We ran r²SCAN on Y3SbO7 (No. 63) and found that its distance to the next valence band is 0.13 eV.

When CsPN2 (No. 15) is calculated with r²SCAN, the distance to the next valence band is 1.28 eV.

When the lanthanum tin oxide La2SnO5 (No. 55) is calculated with r²SCAN, the distance to the next valence band is 0.00 eV.

We ran r2SCAN+rVV10 on TaNSe (R-3m) and found that its distance to the next valence band is 0.00 eV.

When the strontium niobium oxide SrNb2O6 (No. 162) is calculated with r²SCAN, the distance to the next valence band is 0.02 eV.

We ran r2SCAN+rVV10 on C8H10N2O3 (Cc) and found that its distance to the next valence band is 0.00 eV.

We ran r²SCAN on the copper tantalum vanadium sulfide Cu6TaVS8 (No. 115) and found that its distance to the next valence band is 0.00 eV.

We ran r²SCAN on CsKSb2O4 (No. 5) and found that its distance to the next valence band is 0.97 eV.

We ran r²SCAN on Ba3InRhO6 (R-3c) and found that its distance to the next valence band is 0.00 eV.

When the cesium silver sulfide CsAg3S2 (No. 12) is calculated with r²SCAN, the distance to the next valence band is 0.00 eV.

When C11H13NO3 (P-1) is calculated with r2SCAN+rVV10, the distance to the next valence band is 0.01 eV.

We ran r²SCAN on In2S3 (R-3c) and found that its distance to the next valence band is 0.07 eV.

When Zn2TeO5 (No. 15) is calculated with r²SCAN, the distance to the next valence band is 0.22 eV.

When the lanthanum titanium oxide La2Ti2O7 (No. 12) is calculated with r²SCAN, the distance to the next valence band is 0.08 eV.

We ran r²SCAN on Ac2GeMoO8 (No. 82) and found that its distance to the next valence band is 0.00 eV.

When the ruthenium silicide RuSi2 (No. 64) is calculated with r²SCAN, the distance to the next valence band is 0.33 eV.

We ran r2SCAN+rVV10 on C12H14O4S3 (No. 2) and found that its distance to the next valence band is 0.20 eV.

When the cesium copper cadmium sulfide CsCuCdS2 (No. 67) is calculated with r2SCAN+rVV10, the distance to the next valence band is 0.08 eV.

We ran r²SCAN on Cs2Rb3IO6 (No. 12) and found that its distance to the next valence band is 0.00 eV.

We ran r2SCAN+rVV10 on the strontium bismuth antimonide Sr6Bi3Sb (No. 14) and found that its distance to the next valence band is 0.00 eV.

We ran r²SCAN on the copper niobium sulfide CuNbS3 (No. 62) and found that its distance to the next valence band is 0.00 eV.

We ran r2SCAN+rVV10 on Ba3Bi2 (P-3m1) and found that its distance to the next valence band is 0.94 eV.

We ran r²SCAN on RaHf(BO3)2 (R-3c) and found that its distance to the next valence band is 0.00 eV.

When the barium copper tin selenide BaCu2SnSe4 (No. 40) is calculated with r2SCAN+rVV10, the distance to the next valence band is 0.01 eV.